DFT results

With r2SCAN, we obtain for Al3P2As [Pmn21] a harmonic mean of the directional hole effective masses of 0.409 m_e.
Calculations on Mg2Si2P3As [C2] with mTASK yield a harmonic mean of the directional hole effective masses of 0.401 m_e.
Calculations on NaSrPbNbO$_{6}$ [F-43m] with TPSS (remark: doubtful) yield a harmonic mean of the directional hole effective masses of 1.494 m_e.
With PBEsol, we obtain for SiGeO$_{4}$ [I-4] (remark: doubtful) a harmonic mean of the directional hole effective masses of 5.448 m_e.
With mBJ, we obtain for YGaO$_{3}$ [R3c] a harmonic mean of the directional hole effective masses of 2.540 m_e.
Calculations on LuAlO$_{3}$ [Pm-3m] with r2SCAN yield a harmonic mean of the directional hole effective masses of 0.743 m_e.
Calculations on Na$_{2}$HgSnSe$_{4}$ [I-42m] with HSE06 (remark: doubtful) yield a harmonic mean of the directional hole effective masses of 0.723 m_e.
Calculations on SrCa5O6 [C2/m] with PBEsol yield a harmonic mean of the directional hole effective masses of 0.824 m_e, a shear modulus (VRH average) of 74.78 GPa, an E$_{VRH}$ of 183.1 GPa, a polycrystalline Poisson's ratio ν (Hill average) of 0.224, a polycrystalline longitudinal elastic wave velocity v$_{l}$ of 7.469 km s⁻¹ and a polycrystalline transverse sound velocity of 4.453 km s⁻¹.
With PBEsol, we obtain for Pb3ZnS2Se2 [P3m1] a harmonic mean of the directional hole effective masses of 0.563 m_e.
Calculations on GaSiO$_{3}$ [P-31m] with HSE06 (remark: doubtful) yield a harmonic mean of the directional hole effective masses of 1.052 m_e.
Calculations on Mg$_{2}$SnTe$_{4}$ [I-42m] with r2SCAN yield a harmonic mean of the directional hole effective masses of 0.481 m_e, a shear modulus (VRH average) of 10.61 GPa, an E$_{VRH}$ of 27.39 GPa, a C$_{11}$ of 30.28 GPa and a C$_{12}$ of 12.55 GPa.
With GFN1-xTB (tight binding), we obtain for InB$_{4}$N$_{5}$ [I-4] a harmonic mean of the directional hole effective masses of 1.377 m_e, a shear modulus (VRH average) of 166.6 GPa, an E$_{VRH}$ of 414.6 GPa, a C$_{11}$ of 467.8 GPa and a C$_{12}$ of 139.1 GPa.